Computed values

We ran HSE06 hybrid DFT on cubic Rb2MnI6 in No. 225 (remark: other calculations of this phase find no net moment) and found that its net magnetic moment is 3.00 μB per formula unit.
We ran r2SCAN meta-GGA on trigonal Nb4Tl2C3 in No. 164 and found that its net magnetic moment is 0.00 μB per formula unit.
We ran HSE06+D3(BJ) on MnTa2S6 in C2/m (remark: other calculations of this phase find no net moment) and found that its net magnetic moment is 1.04 μB per formula unit.
We ran DFT (PBEsol) on orthorhombic TiVO4 in No. 65 and found that its net magnetic moment is 1.00 μB per formula unit.
When monoclinic V8GaC4 in No. 12 is calculated with r2SCAN meta-GGA, the net magnetic moment is 0.00 μB per formula unit.
We ran r²SCAN+D3 on monoclinic EuCl2·2H2O in No. 15 (remark: the magnetic order is undecided) and found that its net magnetic moment is 7.00 μB per formula unit.
We ran r2SCAN meta-GGA on cubic Y6In2N in No. 225 (remark: the magnetic order is undecided) and found that its net magnetic moment is 0.67 μB per formula unit.
We ran PBE+U on triclinic Ba2Mn2VF12 in No. 2 (remark: another spin order may be lower) and found that its net magnetic moment is 11.00 μB per formula unit.
When monoclinic Na3CeY2O6 in No. 12 is calculated with r²SCAN+U, the net magnetic moment is 1.00 μB per formula unit.
We ran r2SCAN meta-GGA on cubic Na2Ca2(O2)3 in No. 199 and found that its net magnetic moment is 0.00 μB per formula unit.
When Sc2TaB6 in P6/mmm is calculated with r2SCAN meta-GGA, the net magnetic moment is 0.00 μB per formula unit.
We ran r2SCAN meta-GGA on MoNiPd in Pmmn and found that its net magnetic moment is 0.00 μB per formula unit.
When tetragonal LiSc2Pd in No. 123 is calculated with DFT (PBE), the net magnetic moment is 0.00 μB per formula unit.
When Zr2BeB3 in P-6m2 is calculated with r2SCAN meta-GGA, the net magnetic moment is 0.00 μB per formula unit.
We ran r²SCAN+rVV10 on PbFCl-type barium bromide fluoride and found that its net magnetic moment is 0.00 μB per formula unit.
We ran DFT (PBEsol) on rhombohedral Ti4Mn4N in No. 166 (remark: the magnetic order is undecided) and found that its net magnetic moment is 1.63 μB per formula unit.